DFT results

## KAlSn [P4/nmm]
r²SCAN results
total magnetic moment: 0.00 μB per formula unit

## Nb3Fe8Cu [R3m]
r²SCAN results
net magnetic moment: 15.52 μB per formula unit

## CaIn2S4 [Cccm]
r²SCAN results
magnetic moment per formula unit: 0.00 μB

## Zr4N5H [I4]
r²SCAN results
magnetic moment per formula unit: 0.00 μB

## Sn2Ta2O7 [Fd-3m]
r²SCAN results
total spin moment per formula unit: 0.00 μB

## KMgAs [P4/nmm]
r2SCAN+rVV10 results
net moment: 0.00 μB/formula unit

## Fe2Co2Al [R-3m]
LDA results
net moment m per formula unit: 7.13 μ_B

## GeO2 [P-3m1]
r2SCAN+rVV10 results
net moment m per formula unit: 0.00 μ_B

## Al4SiO8 [P21]
r²SCAN results
net moment per formula unit: 0.00 μB

## AgInS2 [Pna21]
HSE results
magnetic moment per formula unit: 0.00 μB

## C13Sb2H2Br6 [P-1]
r2SCAN+rVV10 results
total spin moment: 0.00 μB/formula unit

## LiVI3 [P63/mmc]
HSE results
remark: not the ground state
magnetic moment: 3.0 μB per formula unit

## Li3Bi2PuS6 [C2/m]
r²SCAN results
net moment m per formula unit: 0.00 μ_B

## Gd2La2O3N [Pm]
GGA-PBEsol results
remark: another spin order may be lower
magnetic moment: 13.62 μB/formula unit

## LaMn9Si4 [I4/mcm]
r²SCAN results
total magnetic moment per formula unit: 0.00 μB

## NiPSe3 [C2/m]
r2SCAN+SOC results
remark: not the ground state
magnetic moment: 2.00 μB per formula unit